First-principles data

compound; symmetry; method; result
Ti3Al5; No. 47; HSE06; "volume of the conventional unit cell 126.5 Å³; number of atoms in the cell 8"
TiSiO4; P2; rigid-ion Morse (force field); "volume of the conventional unit cell 279.8 Å³; number of atoms in the cell 18"
RbNa2H3; No. 71; PBEsol; "volume of the conventional unit cell 215.9 Å³; number of formula units Z 2"
MgZrIrNi; No. 216; HISS; "volume of the conventional unit cell 249.2 Å³; number of atoms in the cell 16"